- Ti8C3N4 (C2/m): r2SCAN meta-GGA modulus of rigidity 182 GPa, E-modulus 441 GPa, Poisson's ratio ν 0.21, mass density 5.08 g/cm^3, bulk modulus 256 GPa, Ranganathan–Ostoja-Starzewski anisotropy index 0.01
- IrLaAs2 (Cmcm): r2SCAN meta-GGA 11 component of the elastic stiffness tensor in Voigt notation 174 GPa, 12 component of the elastic stiffness tensor in Voigt notation 81.2 GPa, 13 component of the elastic stiffness tensor in Voigt notation 81.1 GPa, 22 component of the elastic stiffness tensor in Voigt notation 207 GPa, 23 component of the elastic stiffness tensor in Voigt notation 75.3 GPa, 33 component of the elastic stiffness tensor in Voigt notation 197 GPa
- AlSe (P63mc): r²SCAN+rVV10 compression modulus 31 GPa
- PtSi(011) deposited on hexagonal CdS(10-10): r²SCAN+rVV10 minimum distance across the interface d_min 2.20 Å, dipole-induced potential shift at the interface 0.676 eV